First-principles data

[r2SCAN meta-GGA] Pt2Cu (space group Pnma), (001) surface: WF = 5.4 eV
[MS1] RuGa2 (space group Fddd, #70): volume per atom = 14 Å³/atom